DFT results

Crystal & Symmetry & Method & Shortest distance between non-H atoms [Å] \\
\hline
monoclinic SnSi$_{2}$ & C2/m, monoclinic & PBE & 2.369 \\